formula  symmetry  method  remark  bulk over shear modulus  longitudinal sound speed [km/s]  transverse sound speed [km/s]  mean sound speed [km/s]  Debye temperature [K]  minimum lattice thermal conductivity [W/(m K)]
Cu1 La4 Zn1  #123  DFT-r2SCAN  metallic, and in good metals electrons carry most of the heat  1.69  3.19  1.83  2.04  196  0.40
Ga2 Pd1 Rh3  #26  DFT-r2SCAN  metallic, and in good metals electrons carry most of the heat  2.89  5.27  2.56  2.88  357  1.0
Na2Cu2Si4O11·2H2O  P-1  DFT-r2SCAN  -  1.94  6.27  3.46  3.86  519  1.5
Ag1 Ba1 Nb1 S4  #11  r²SCAN+rVV10  -  2.33  3.36  1.76  1.96  199  0.44
Ga1 Pt1 Zr1  #189  DFT-r2SCAN  metallic, and in good metals electrons carry most of the heat  2.22  4.93  2.62  2.92  335  0.84
Au1 Ir1 Ti1 Zn1  #99  DFT-r2SCAN  metallic, and in good metals electrons carry most of the heat  2.54  4.38  2.22  2.49  299  0.80
Al4 Ir1 Pt1 Sr2  #38  DFT-r2SCAN  metallic, and in good metals electrons carry most of the heat  1.68  4.32  2.49  2.77  293  0.65
B6 Re1 Y2  #55  DFT-r2SCAN  metallic, and in good metals electrons carry most of the heat  1.10  8.01  5.13  5.64  759  2.1
Nb4 Ta3  #139  DFT-r2SCAN  metallic, and in good metals electrons carry most of the heat  4.20  4.53  1.93  2.18  247  0.68
Ga1 La1 Se2  #6  r²SCAN+rVV10  -  1.63  4.38  2.54  2.82  289  0.62
Ca6Bi2AsP  P21/c  r²SCAN+rVV10  -  1.90  4.12  2.29  2.55  240  0.48
Ge1 Sb1 Y1  #63  DFT-r2SCAN  metallic, and in good metals electrons carry most of the heat  1.55  4.58  2.69  2.99  307  0.66
TaW  P4/nmm  DFT-r2SCAN  metallic, and in good metals electrons carry most of the heat  2.48  4.66  2.39  2.68  311  0.80
Ga1 Mn3 Pt4  #139  DFT-r2SCAN  metallic, and in good metals electrons carry most of the heat  2.28  4.53  2.38  2.66  324  0.86
Cr1 Rh9 Sc2  #123  DFT-r2SCAN  metallic, and in good metals electrons carry most of the heat  1.99  5.90  3.24  3.61  442  1.2
CdSO4·H2O  #14  DFT-r2SCAN  -  1.99  4.21  2.31  2.58  346  1.0